First-principles data

| Compound | Symmetry | Method | μ<sub>orb</sub> of Cr (spins ∥ a) [Bohr magnetons] |
|---|---|---|---|
| LiPbCrO<sub>4</sub> (lithium lead chromium oxide) | Imma | r2SCAN with spin–orbit coupling | -0.028 |